Calculated properties

With HSE06 + spin-orbit coupling, we obtain for holes in FeP4 (C2221) a highest power factor over relaxation time (300 K) of 12 ×10¹⁰ W/(m K² s), a highest power factor over relaxation time (600 K) of 33 ×10¹⁰ W/(m K² s) and a highest power factor over relaxation time (900 K) of 52 ×10¹⁰ W/(m K² s).